Compound	Space group	Functional	Result
tetragonal CsAuBr3 perovskite	I4/mmm	RPBE	unit cell volume (20 atoms) 889.2 Å³
F8 Li2 Mn3	P-1	r²SCAN+U	volume of the unit cell (Z = 1) 151.7 Å³; volume per atom 11.67 Å³
Ir1 Ta1	I41/amd	r²SCAN-L	unit-cell volume 129.3 Å³; number of atoms in the cell 8
SrV3O8	P21/m	DFT (PBEsol)	cell volume V (24 atoms) 304.6 Å³; volume per atom 12.69 Å³
B2 MgLa	-	DFT (PBEsol)	cell volume 59.72 Å³; number of formula units Z 1; volume per atom 29.86 Å³
B1 Ge1 Mn1	P21/m	HISS	conventional cell volume (6 atoms) 62.60 Å³; volume per atom 10.43 Å³
Cu1 Ta1	P4/mmm	OFR2	conventional cell volume 29.20 Å³; number of atoms in the cell 2; volume per atom 14.60 Å³
1T-zirconium ditelluride	P-3m1	DFT (r2SCAN)	cell volume V 97.53 Å³; number of formula units Z 1; volume per atom 32.51 Å³
Sr3P4	Fdd2	PET-OMAD-S+D3(BJ) (machine-learned potential)	conventional cell volume (56 atoms) 1336 Å³
B1 lead telluride	-	rev-vdW-DF2	volume of the conventional unit cell 277.0 Å³; number of atoms in the cell 8
hcp Ag	P63/mmc	DFT (PBEsol)	conventional cell volume 33.30 Å³; number of atoms in the cell 2
B8 Cr3 Ni1 O24 Ru4	R-3	r²SCAN+U	cell volume V (hexagonal axes) 1079 Å³; number of atoms in the cell 120